DFT results

r2SCAN predicts that Mg4AuSn (R-3m, #166) has a lattice parameter a of 4.649 Å and a lattice constant c of 22.86 Å.